First-principles data

## GdVO4 [I41/amd]
PBEsol+U results
high-frequency dielectric constant ε_∞: 4.50
ε_ion: 7.87
n: 2.12
birefringence: 0.215
electronic zero-frequency reflectivity R(0): 0.129
electronic polarisability: 10.5 Å³ per formula unit

## Sr6GaN5 [P63/mcm]
r²SCAN results
high-frequency dielectric constant ε_∞: 5.38
ε_ion: 9.06
n: 2.32
birefringence: 0.142
electronic zero-frequency reflectivity R(0): 0.158
electronic polarisability: 35.5 Å³ per formula unit